DFT results

- olivine magnesium manganese silicate: r2SCAN+rVV10 shear modulus 63 GPa, Young's modulus 163 GPa
- Ca8Ir2Zn in #8: r²SCAN energy of formation -0.23 eV/atom
- CoTiTe2 in Cmce: r2SCAN+rVV10 plasma frequency 1.30 eV, rms Fermi velocity 2.62 ×10⁵ m/s, resistivity times mean free path 88.6 ×10⁻¹⁶ Ω m², lowest plasma frequency 0.55 eV, highest plasma frequency 1.71 eV, resistivity times mean free path along best axis 51.8 ×10⁻¹⁶ Ω m²
- chalcopyrite CuBSe2 in I-42d, +1% biaxial strain in the (001) plane: r²SCAN lowest optical phonon at the zone centre (negative if imaginary) 75.91 cm⁻¹, mean electronic relative permittivity 8.804, long-wavelength refractive index (mean over directions) 2.967
- ScCo2Ga3 in #191: r²SCAN magnetisation 0.061 T, spin polarisation at Fermi level 2 %
- film of hexagonal CrSb(10-10) on hexagonal MoS2(0001): r2SCAN+rVV10 shortest distance across 3.12 Å, interface dipole -0.0686 eV
- NaTbS2 in Fd-3m: r²SCAN (remark: 4f moments left out) net moment 0.00 μB/atom
- BaPd3Te2 in #12: r²SCAN colour CIELAB (L*) 64, colour CIELAB (a*) -6, colour CIELAB (b*) -2, colour CIELAB (C*) 6
- LiEu2(CN2)Br3 in #227: r²SCAN electrons per atom (filled shells, N 2p) 3.8, band centre from the valence band top (filled shells, N 2p) -5.84 eV, electrons per atom (filled shells, Br 4p) 5.5, band centre from the valence band top (filled shells, Br 4p) -5.10 eV
- KHg5Cl11 in #12: r2SCAN with spin–orbit coupling valence spin splitting 0.00 meV, valence spin splitting coefficient α 0.00 eV Å, conduction spin splitting 0.00 meV, conduction spin splitting coefficient α 0.00 eV Å
- zincblende zinc selenide, K_{i} diffusion, singly positive: RPA+ on HSE06's orbitals (remark: this method missed its lab check) migration barrier (in all three dimensions) 0.71 eV
- Zn3ScAlO6 in R3m, at 600 K: r²SCAN lattice thermal conductivity within one 100 nm grain (a) 8.9 W/(m K), lattice thermal conductivity within one 100 nm grain (b) 8.9 W/(m K), lattice thermal conductivity within one 100 nm grain (c) 2.7 W/(m K)
- BaHgSe2 in #26: r2SCAN+rVV10 nearest neighbours (Hg–Se) 2.48 Å, nearest neighbours (Ba–Se) 3.28 Å
- CuMgO2 in I41/amd: r²SCAN hole mass (in the ab plane) 1.7 m_e, hole mass (along c) 47 m_e
- Ta4GaSiN2 in P-6m2: PBEsol energy of formation -0.71 eV/atom
- Ba2Cu2BiAs in #164, 2/2 superlattice: HSE06 computed band gap 0.00 eV
- Be4Zn4S5Se3 in #156: r²SCAN (remark: without LO-TO splitting) top optical phonon 621 cm-1
- GaN channel with an a-ErScO3 dielectric: r²SCAN (remark: a learned potential made the glass) insulator density 6.274 g/cm³, insulator's optical permittivity 3.896
- 3C-gallium phosphide, O_{P}-Mg_{Ga}: HSE06 net spin moment (charge 0) 0 μB, net spin moment (charge -1) 1 μB, net spin moment (charge -2) 0 μB
- NbTaW2Si2 in #42, using the HfTaW2Si2 cell parameters: PBEsol+DMFT largest lasting moment of a d shell in the paramagnet 0.091 μB, largest instantaneous moment of a d shell 1.722 μB, mass enhancement of the quasiparticles 1.026
- Co2PtPdSi2 in #99: PET-OMat-S (machine-learned potential) energy of formation -0.55 eV/atom
- Si3S7 in #1: r2SCAN+rVV10 density 2.03 g/cm³, energy above competing phases 15 meV/atom, cohesive energy 4.26 eV/atom
- Eu2Co3RuSi4 in #21, +2% uniaxial deformation along [010]: PBEsol volume 15.5 Å³/atom
- YNiSn in #62, (100) surface, terminated by Y over NiSn: r²SCAN tensile surface stress averaged over directions 1.2 N/m
- Hf2ZrPd4Sb4 in I-42m: r2SCAN with spin–orbit coupling (remark: The undoped crystal's own electrons and holes change the coefficient by 10 μV/K or more up to 10¹⁹ per cm³ at 900 K, and the second set's often at heavier doping and lower temperature too. Those values hang on the gap, and on giving electrons and holes the same relaxation time. HSE06 gives these bands a gap of 0.93 eV) undoped Seebeck coefficient (a, 600 K) 151 μV/K, undoped Seebeck coefficient (a, 900 K) 65 μV/K, undoped Seebeck coefficient (c, 600 K) -141 μV/K, undoped Seebeck coefficient (c, 900 K) -96 μV/K
- SrWON2 in #1: r2SCAN with spin–orbit coupling (remark: The undoped crystal's own electrons and holes change the coefficient by 10 μV/K or more up to 10¹⁹ per cm³ at 900 K, and the second set's often at heavier doping and lower temperature too. Those values hang on the gap, and on giving electrons and holes the same relaxation time. r2SCAN usually makes a gap too narrow. HSE06 gives these bands a gap of 1.41 eV) undoped conductivity over relaxation time (600 K) 0.0033 ×10¹⁸ per Ω m s, undoped conductivity over relaxation time (900 K) 0.085 ×10¹⁸ per Ω m s
- Na3Fe(SO4)3 in #148: r2SCAN+U distance to the next valence band of its spin 0.00 eV, distance to the valence top of the other spin 0.10 eV
- wurtzite AlAs in P63mc: r2SCAN+rVV10 computed band gap 2.09 eV; vs experiment: AlAs (F-43m): band gap 2.2 eV (298 K)
- YPd8 in #139: r²SCAN electrons per atom (filled shells, Y 4d) 1.9, band centre from the Fermi level (filled shells, Y 4d) -2.78 eV, electrons per atom (filled shells, Pd 4d) 9.3, band centre from the Fermi level (filled shells, Pd 4d) -2.41 eV
- C26H22CuN4O10 in #2: r2SCAN+rVV10 elastic constant (C11) 27.7 GPa, elastic constant (C12) 8.2 GPa, elastic constant (C13) 15.9 GPa, elastic constant (C22) 17.5 GPa, elastic constant (C23) 8.8 GPa, elastic constant (C33) 26.4 GPa
- LiU3O8 in #38, for T = 600 K: r2SCAN+U lattice thermal conductivity (a) 5.0 W/(m K), lattice thermal conductivity (b) 2.0 W/(m K), lattice thermal conductivity (c) 2.2 W/(m K)
- Ag2InGaS4 in #82, conduction electrons: HSE06 with spin–orbit coupling Seebeck coefficient at 600 K (doping 1e+18 per cm³) -367 μV/K, Seebeck coefficient at 600 K (doping 1e+19 per cm³) -182 μV/K, Seebeck coefficient at 600 K (doping 1e+20 per cm³) -58 μV/K